{"formula": "tetragonal Sn3PdSr", "sg": "I4mm", "xc": "r2SCAN meta-GGA", "sum of the elastic compliance constants s11 and s12 at 0 K [1/TPa]": 14.8, "s13(0 K) [1/TPa]": -8.90, "s33(0 K) [1/TPa]": 22.0}
{"formula": "LaRh3B2", "sg": "P6/mmm", "xc": "r2SCAN meta-GGA", "sum of the elastic compliance constants s11 and s12 at 0 K [1/TPa]": 3.81, "s13(0 K) [1/TPa]": -2.45, "s33(0 K) [1/TPa]": 7.08}
{"formula": "orthorhombic PdMg2La", "sg": "Cmcm", "xc": "r2SCAN meta-GGA", "s11(0 K) [1/TPa]": 28.0, "s22(0 K) [1/TPa]": 13.5, "s33(0 K) [1/TPa]": 24.9, "s12(0 K) [1/TPa]": -7.04, "s13(0 K) [1/TPa]": -16.1, "s23(0 K) [1/TPa]": -1.03}
{"formula": "orthorhombic SnAg3", "xc": "r2SCAN meta-GGA", "s11(0 K) [1/TPa]": 13.9, "s22(0 K) [1/TPa]": 16.6, "s33(0 K) [1/TPa]": 16.4, "s12(0 K) [1/TPa]": -5.29, "s13(0 K) [1/TPa]": -5.31, "s23(0 K) [1/TPa]": -7.09}
{"formula": "IrAl3", "sg": "P63/mmc", "xc": "r2SCAN meta-GGA", "sum of the elastic compliance constants s11 and s12 at 0 K [1/TPa]": 2.26, "s13(0 K) [1/TPa]": -0.30, "s33(0 K) [1/TPa]": 2.86}
{"formula": "K2NiF4-type ZrBa2O4", "xc": "r2SCAN meta-GGA", "sum of the elastic compliance constants s11 and s12 at 0 K [1/TPa]": 4.32, "s13(0 K) [1/TPa]": -1.54, "s33(0 K) [1/TPa]": 6.30}
{"formula": "Lu6IrO12", "sg": "R-3", "xc": "r2SCAN meta-GGA", "sum of the elastic compliance constants s11 and s12 at 0 K [1/TPa]": 3.29, "s13(0 K) [1/TPa]": -1.24, "s33(0 K) [1/TPa]": 4.61}